DFT results

| Compound | Space group | System | Theory | Remark | Net spin moment of the cell [μB] | Largest spin moment on one atom [μB] |
|---|---|---|---|---|---|---|
| BaMgAsH | P4/nmm | neutral H vacancy, 32-atom cell | PBEsol | doubtful: the moment doesn't fit the electron count, so bands are partly filled on this k-mesh | 0.774 | 0.021 |